Computed values

formula, symmetry, method, spin magnetisation [T]
MnRh5Ga4, P4/mmm, r²SCAN + SOC, 0.40
NiRh4CuIn2, P4/mmm, r²SCAN + SOC, 0.25